- bilayer with PbFI on top of GeH: r2SCAN+rVV10 with HSE06 band edges (remark: this method failed a lab check: barrier for holes) valence band offset of GeH with respect to PbFI 1.850 eV
- BiOCl on PtS2: r2SCAN+rVV10 with HSE06 band edges (remark: this method failed a lab check: barrier for holes) valence band offset of PtS2 with respect to BiOCl 1.30 eV
- bilayer with PbO on top of GeH: r2SCAN+rVV10 with HSE06 band edges (remark: this method failed a lab check: barrier for holes) valence band offset of GeH with respect to PbO 0.235 eV
- bilayer with In2Se3-tet on top of TeO2: r2SCAN+rVV10 with HSE06 band edges (remark: this method failed a lab check: barrier for holes) valence band offset of TeO2 with respect to In2Se3-tet -1.123 eV